{"compound": "Ag2HgBr4", "space_group": "I-4", "method": "LDA", "volume of the unit cell (14 atoms) [Å³]": 392.0}
{"compound": "ScCo2Si2", "space_group": "I4/mmm", "method": "PBEsol", "volume of the unit cell [Å³]": 132.6, "number of formula units Z": 2}